First-principles data

Crystal	Space group	System	Method	Remark	Result
Au2Sb3Xe2F19	P-1	-	r²SCAN+rVV10	-	E_above_hull 1 meV atom⁻¹; E_coh 3.23 eV/atom; D_calc 5.24 g/cm³; formation energy E_f calculated with spin–orbit coupling (SOC) -1.965 eV/atom
Sc2Zr3Co2	C2/m	at 3 GPa	PBEsol	-	DOS near EF (about ±0.2 eV) 1.095 states/eV per atom
amorphous TiO2	-	interstitial Pt	HSE06	this method failed its lab check; a learned potential made the glass; the carrier often lies away from the defect	std. dev. of the 0/-1 charge transition level (above VBM, over sites) 0.09 eV
tetragonal CaMgY2(110) slab	P4/mmm, no. 123	7.9 Å thick film	r²SCAN	-	work function Φ 3.07 eV